DFT results

Formula; Space group; Functional; Result
strontium palladium oxide Sr2PdO4; No. 65; r²SCAN+D3(BJ); "unit cell volume 231.5 Å³; number of formula units Z 2"
Ge5Si2C; No. 156; PBEsol; volume of the conventional unit cell (8 atoms) 152.8 Å³
magnesium tin selenide MgSnSe2; No. 156; SevenNet-l3i5 (machine-learned potential); "unit cell volume (4 atoms) 117.1 Å³; volume per atom 29.28 Å³"
Hf3TiPo2; No. 99; r²SCAN+D4; "unit cell volume 153.7 Å³; number of formula units Z 1; volume per atom 25.61 Å³"
Pt3Co7; Amm2; PBEsol; "volume of the unit cell 238.4 Å³; number of formula units Z 2"
cadmium tin oxide CdSnO2; No. 122; r2SCAN; cell volume (Z = 4) 282.0 Å³
gadolinium copper manganese germanide GdCuMnGe2; No. 119; HSE06; "volume of the unit cell 181.7 Å³; number of formula units Z 2"
strontium aluminum silicide SrAl2Si2; No. 164; rev-vdW-DF2; unit cell volume (Z = 1) 112.4 Å³
Na2BeGeSe4; I-4; LDA; conventional cell volume (Z = 2) 363.8 Å³
Rb2KCdF6; P21/c; r2SCAN; unit cell volume (20 atoms) 380.0 Å³
intermetallic Pd12Pt3Zn; No. 123; r2SCAN; cell volume (Z = 1) 238.1 Å³
zirconium platinum silicide Zr3Pt4Si4; No. 71; HSE06; "unit cell volume 354.5 Å³; number of formula units Z 2; volume per atom 16.12 Å³"